Computed values

[r2SCAN+rVV10] Te(10-10)/BaZrO3(100) junction: interfacial work of separation = 0.44 J m-2, shortest distance across the interface = 2.71 Å, interfacial dipole shift = 0.31 eV
[r2SCAN+rVV10] Ti2AlN(0001)/TlBiTe2(0001) junction (remark: this method failed a lab check: work of separation): interfacial work of separation = 2.41 J m-2
[r2SCAN+rVV10] Ta2C(0001)/Ta2AlC(0001) junction: interfacial work of separation = 7.02 J m-2, shortest distance across the interface = 3.01 Å, contact potential difference Φ(film) − Φ(substrate) = -0.0956 eV
[r2SCAN+rVV10] P213 CoSi(110) on Cmcm ZrSi2(010): interfacial work of separation = 3.10 J m-2, shortest distance across the interface = 2.35 Å, contact potential difference Φ(film) − Φ(substrate) = 1.69 eV
[r2SCAN+rVV10] hexagonal C(0001)/AgAuF4(101) junction (remark: this method failed a lab check: work of separation): interfacial work of separation = 0.229 J m-2
[r2SCAN+rVV10] KF(100)/LaGaO3(100) junction: interfacial work of separation = 0.601 J m-2, shortest distance across the interface = 2.38 Å, interfacial dipole shift = -2.00 eV
[r2SCAN+rVV10] Au(110)/MgAl2O4(110) junction (remark: this method failed a lab check: work of separation): interfacial work of separation = 0.81 J m-2
[r2SCAN+rVV10] Mg(0001)/MgSiAs2(110) junction (remark: this method failed a lab check: work of separation): interfacial work of separation = 0.986 J m-2
[r2SCAN+rVV10] Ni3Sn4(001)/cubic SrZrO3(100) junction (remark: this method failed a lab check: work of separation): interfacial work of separation = 1.30 J m-2
[r2SCAN+rVV10] Fm-3m Cu(100) on P2/c Lu2WO6(001) (remark: this method failed a lab check: work of separation): interfacial work of separation = 1.45 J m-2
[r2SCAN+rVV10] Ru(10-11)/ScAlN2(110) [wurtzite (10-10)] junction (remark: this method failed a lab check: work of separation): interfacial work of separation = 2.92 J m-2
[r2SCAN+rVV10] CdSnP2(110)/CdSnAs2(110) junction: interfacial work of separation = 1.49 J m-2, minimum film–substrate interatomic distance = 2.53 Å, potential step due to the interface dipole = 0.13 eV
[r2SCAN+rVV10] Fe2O3(01-12)/cubic ZrO2(110) junction: interfacial work of separation = 1.84 J m-2, shortest distance across the interface = 1.89 Å, interfacial dipole shift = 0.96 eV
[r2SCAN+rVV10] NbSe2(0001)/LaTe(100) junction: interfacial work of separation = 1.65 J m-2, shortest distance across the interface = 2.81 Å, contact potential difference Φ(film) − Φ(substrate) = 2.95 eV
[r2SCAN+rVV10] Na2Te(110)/KAgO(110) junction: interfacial work of separation = 0.411 J m-2, shortest distance across the interface = 2.44 Å, interfacial dipole shift = 1.68 eV
[r2SCAN+rVV10] Fm-3m TiN(100) on Fm-3m KCl(100) (remark: this method failed a lab check: work of separation): interfacial work of separation = 0.335 J m-2